DFT results

## Zr₄Ni₃Rh (space group Pmm2)
r2SCAN meta-GGA results
root mean square Fermi velocity: 3.23 10⁵ m/s
plasma frequency ω_p along a: 3.53 eV
plasma frequency along the b axis: 3.47 eV
ħω_p,c: 3.04 eV

## Ba4PbBi3O12 (space group C2/m)
r2SCAN meta-GGA results
root mean square Fermi velocity: 6.12 10⁵ m/s

## Cu₂GeTe₃ (space group Imm2)
r2SCAN meta-GGA results
root mean square Fermi velocity: 3.67 10⁵ m/s
plasma frequency ω_p along a: 1.80 eV
plasma frequency along the b axis: 1.14 eV
ħω_p,c: 1.36 eV

## Ca₃RhC₄ (space group C2/m)
r2SCAN meta-GGA results
root mean square Fermi velocity: 4.40 10⁵ m/s
plasma frequency ω_p along a: 2.22 eV
plasma frequency along the b axis: 2.68 eV
ħω_p,c: 2.54 eV

## TiTa₃N₄ (space group Pm-3m)
r2SCAN meta-GGA results
root mean square Fermi velocity: 10.30 10⁵ m/s
plasma frequency ω_p along a: 10.41 eV
plasma frequency along the b axis: 10.41 eV
ħω_p,c: 10.41 eV

## Zr4CoAg (space group P4/mmm)
r2SCAN meta-GGA results
root mean square Fermi velocity: 3.93 10⁵ m/s
plasma frequency ω_p along a: 3.65 eV
plasma frequency along the b axis: 3.65 eV
ħω_p,c: 1.90 eV

## TiNiH₃ (space group Cmcm)
r2SCAN meta-GGA results
root mean square Fermi velocity: 3.21 10⁵ m/s
plasma frequency ω_p along a: 3.78 eV
plasma frequency along the b axis: 3.24 eV
ħω_p,c: 3.66 eV

## Cu₃As (space group Pm-3m)
r2SCAN meta-GGA results
root mean square Fermi velocity: 10.04 10⁵ m/s
plasma frequency ω_p along a: 7.54 eV
plasma frequency along the b axis: 7.54 eV
ħω_p,c: 7.54 eV